crystal  symmetry  theory  spin polarization at the Fermi level [%]
4H-NbSe2  P-6m2  r2SCAN+rVV10  -46
Mg-Ti-Al compound Mg₁₆TiAl₁₂  No. 217  r2SCAN meta-GGA  15